Compound	Space group	Method	Result
orthorhombic CdPb4S2Se3	Imm2, #44	DFT (PBEsol)	cell volume (Z = 2) 699.1 Å³
L10 GaMn	-	r2SCAN meta-GGA	cell volume 28.24 Å³; number of atoms in the cell 2
Sc4SeS4	C2/m	r2SCAN meta-GGA	cell volume (18 atoms) 365.6 Å³; volume per atom 20.31 Å³
orthorhombic CrCuMgTe3	Pmmm, #47	r2SCAN+rVV10	cell volume 155.0 Å³; number of atoms in the cell 6
tetragonal CoHfInTi	P4mm, #99	DFT (PBEsol)	cell volume 67.04 Å³; number of atoms in the cell 4
La3AlO	Pm-3m	HSE06 hybrid DFT	cell volume 127.3 Å³; number of formula units Z 1
orthorhombic Bi3NbO5	Pmn21, #31	r2SCAN+rVV10	cell volume (72 atoms) 1248 Å³; volume per atom 17.34 Å³
Ag5Ga4	I4/mmm	DFT (PBEsol)	cell volume (18 atoms) 298.1 Å³